When CuNiSb2Sr2 (P-6m2) is calculated with PBEsol+DMFT, the electronic specific-heat coefficient γ is 15.354 mJ/(mol K²).
When Rh6CuAl5 (Cmmm) is calculated with r2SCAN, the E_hull is 0.0 meV atom⁻¹, the cohesive energy (E_coh) is 5.55 eV atom⁻¹, the density of states at the Fermi level is 0.24 per eV per atom, the bare electronic specific heat coefficient γ is 6.8 mJ/(mol K²) and the theoretical density is 8.63 g/cm3.
When AlIrMgRh (F-43m) is calculated with PBEsol+DMFT, the electronic specific-heat coefficient γ is 2.488 mJ/(mol K²).
We ran r2SCAN on half-Heusler DyPtSb and found that its 50 K vibrational entropy is 16.8 J/(mol K), its 100 K vibrational entropy is 49.5 J/(mol K), its 200 K vibrational entropy is 94.8 J/(mol K), its 298 K vibrational entropy is 123.6 J/(mol K), its 600 K vibrational entropy is 174.9 J/(mol K) and its 1000 K vibrational entropy is 213.0 J/(mol K).
When ZrVNi2Ge4 (P4mm) (on the lattice of ZrTiNi2Ge4) is calculated with PBEsol+DMFT, the electronic specific-heat coefficient γ is 27.648 mJ/(mol K²).
We ran r2SCAN+rVV10 on PtAsS4 (C2/m) and found that its E_hull is 74 meV atom⁻¹, its cohesive energy (E_coh) is 3.80 eV atom⁻¹, its density of states at the Fermi level is 0.54 per eV per atom, its bare electronic specific heat coefficient γ is 7.62 mJ/(mol K²), its theoretical density is 5.54 g/cm3 and its ΔHf (incl. SOC) is -0.221 eV atom⁻¹.
We ran PBEsol+DMFT on LuCo2Ni (P4/mmm) and found that its electronic specific-heat coefficient γ is 52.84 mJ/(mol K²).
We ran r2SCAN+U on La2Mo2O7 (I4_1/a) and found that its heat capacity Cv at 50 K is 35 J/(mol K), its heat capacity Cv at 100 K is 94 J/(mol K), its heat capacity Cv at 200 K is 179 J/(mol K), its heat capacity Cv at 298 K is 220 J/(mol K), its heat capacity Cv at 600 K is 258 J/(mol K) and its heat capacity Cv at 1000 K is 268 J/(mol K).
We ran r2SCAN on KYCu2P2 (P-3m1) and found that its E_hull is 0.0 meV atom⁻¹, its cohesive energy (E_coh) is 4.12 eV atom⁻¹, its density of states at the Fermi level is 0.17 per eV per atom, its bare electronic specific heat coefficient γ is 2.40 mJ/(mol K²) and its theoretical density is 4.37 g/cm3.
We ran r2SCAN on Ge2In9Sr3 (Immm) and found that its E_hull is 72 meV atom⁻¹, its cohesive energy (E_coh) is 2.84 eV atom⁻¹, its density of states at the Fermi level is 0.33 per eV per atom, its bare electronic specific heat coefficient γ is 11.1 mJ/(mol K²) and its theoretical density is 6.24 g/cm3.
When Au2GaRhSc4 (R-3m) (under an applied pressure of 4.5 GPa) is calculated with PBEsol+DMFT, the electronic specific-heat coefficient γ is 11.944 mJ/(mol K²).
We ran PBEsol+DMFT on Mg4Co3PtSb4 (P-43m) and found that its electronic specific-heat coefficient γ is 36.35 mJ/(mol K²).
We ran r2SCAN on Ag2Pd2Zn (I4/mmm) and found that its E_hull is 0.0 meV atom⁻¹, its cohesive energy (E_coh) is 3.40 eV atom⁻¹, its density of states at the Fermi level is 0.24 per eV per atom, its bare electronic specific heat coefficient γ is 2.85 mJ/(mol K²) and its theoretical density is 10.63 g/cm3.
We ran PBEsol+DMFT on Pd3Pt2 (I4/mmm) ((110) in-plane biaxial strain of +1.5%) and found that its electronic specific-heat coefficient γ is 23.130 mJ/(mol K²).
When Ag9In4 alloyed with Cu at 7 of 36 Ag positions and Bi at 3 of 16 In positions is calculated with r2SCAN, the volumetric change from elements to compound is -6.84 %, the formation energy is 0.00314 eV/atom and the reaction energy for formation from competing phases is 0.049 eV/atom.
We ran r2SCAN+U on BaMnO8Se2 (R-3) and found that its 50 K vibrational entropy is 30 J/(mol K), its 100 K vibrational entropy is 89 J/(mol K), its 200 K vibrational entropy is 194 J/(mol K), its 298 K vibrational entropy is 277 J/(mol K), its 600 K vibrational entropy is 452 J/(mol K) and its 1000 K vibrational entropy is 596 J/(mol K).
When N6Ta2TiV3 (P3m1) (keeping the TiTa2Nb3N6 lattice) is calculated with PBEsol+DMFT, the electronic specific-heat coefficient γ is 13.10 mJ/(mol K²).
We ran r2SCAN on IrN3Sr3 (P6_3/m) and found that its E_hull is 40 meV atom⁻¹, its cohesive energy (E_coh) is 4.50 eV atom⁻¹, its density of states at the Fermi level is 0.47 per eV per atom, its bare electronic specific heat coefficient γ is 7.70 mJ/(mol K²), its theoretical density is 6.08 g/cm3 and its ΔHf (incl. SOC) is -0.666 eV atom⁻¹.
When RhSiY2 (Amm2) is calculated with r2SCAN, harmonic, at constant volume, the r2SCAN harmonic phonon heat capacity at 298 K is 94.4 J/(mol K).
When IrMgRuTi (F-43m) ((111) in-plane biaxial strain of -2%) is calculated with PBEsol+DMFT, the electronic specific-heat coefficient γ is 6.980 mJ/(mol K²).
When MgNi4B4 (P42/n) is calculated with r2SCAN, the E_hull is 102 meV atom⁻¹, the cohesive energy (E_coh) is 5.23 eV atom⁻¹, the density of states at the Fermi level is 0.47 per eV per atom, the bare electronic specific heat coefficient γ is 10.08 mJ/(mol K²) and the theoretical density is 5.66 g/cm3.
When Na3YPa2Se6 (C2/m) is calculated with r2SCAN+rVV10, the E_hull is 40 meV atom⁻¹, the cohesive energy (E_coh) is 4.78 eV atom⁻¹, the density of states at the Fermi level is 0.17 per eV per atom, the bare electronic specific heat coefficient γ is 4.7 mJ/(mol K²), the theoretical density is 5.91 g/cm3 and the ΔHf (incl. SOC) is -1.638 eV atom⁻¹.
We ran r2SCAN on Au2CaGa5 (Immm) and found that its E_hull is 80 meV atom⁻¹, its cohesive energy (E_coh) is 3.25 eV atom⁻¹, its density of states at the Fermi level is 0.33 per eV per atom, its bare electronic specific heat coefficient γ is 6.16 mJ/(mol K²), its theoretical density is 8.50 g/cm3 and its ΔHf (incl. SOC) is -0.369 eV atom⁻¹.
We ran PBEsol on IrNi (P4/mmm) and found that its wavenumber of the lowest-lying optical phonon at the Brillouin zone centre (negative if imaginary) is 198.9 1/cm, its mean linear expansion coefficient α at 300 K is 8.107 ppm/°C, its basal-plane linear expansion coefficient α⊥ at 300 K is 6.251 ppm/°C, its CTE ∥ c at 300 K is 11.82 ppm/°C, its Grüneisen γ(300 K) is 2.284 and its Cp(300 K) is 49.34 J/(mol K).